Simulation summary

Within DFT-PBE, S1 Te1 Zn2 (space group #156) is found to have a volume of the conventional unit cell of 98.35 Å³ and a number of formula units Z of 1.

Within HSEsol, BaGe6 (space group Cmcm) is found to have a volume of the conventional unit cell of 648.0 Å³ and a number of formula units Z of 4.